Calculated properties

DFT-PBEsol predicts that Al4As3Sb (Pmm2) (at 3 GPa) has a V/N of 23 Å³/atom.
DFT-HSE06 gives Li8Sb2Po (Immm) a calculated VBM–CBM gap of 1.4 eV.
r²SCAN+rVV10 with HSE06 band edges predicts that the Fm-3m ZrO2 (111)/P6_3/m Ca5P3O12F (0001) heterointerface has a valence band step from the substrate to the film of 0.541 eV and a conduction band step from the substrate to the film of -2.01 eV.
DFT-r2SCAN predicts that AgScS2 (C2/m) has a CBM effective mass of 0.72 m_0.
vdW-DF2 gives kagome Fe3Sn2 (R-3m) a formation energy per atom of 0.2 eV atom⁻¹.
r²SCAN+SOC predicts that holes in Ag2MoO4 (Fd-3m) has a Seebeck coefficient (1e+18 cm⁻³ doping, 600 K) of 810 μV/K, a Seebeck coefficient (1e+19 cm⁻³ doping, 600 K) of 612 μV/K, a Seebeck coefficient (1e+20 cm⁻³ doping, 600 K) of 415 μV/K and a Seebeck coefficient (1e+21 cm⁻³ doping, 600 K) of 231 μV/K.
DFT-r2SCAN predicts that ScGe2(001) surface (Cmcm) (ScGe2 termination above ScGe2) has an isotropic part of the surface stress tensor (positive for tension) of 1.8 N/m.
r²SCAN+SOC predicts that hole carriers in Nb2Rh2InSb (I-42d) (remark: The undoped crystal's own electrons and holes change the coefficient by 10 μV/K or more up to 10¹⁸ per cm³ at 600 K and up to 10¹⁹ at 900 K, and the second set's often at heavier doping and lower temperature too. Those values hang on the gap, and on giving electrons and holes the same relaxation time. HSE06 gives these bands a gap of 0.82 eV) has a Seebeck coefficient (1e+18 cm⁻³ doping, 300 K) of 398 μV/K, a Seebeck coefficient (1e+19 cm⁻³ doping, 300 K) of 218 μV/K, a Seebeck coefficient (1e+20 cm⁻³ doping, 300 K) of 98 μV/K and a Seebeck coefficient (1e+21 cm⁻³ doping, 300 K) of 34 μV/K.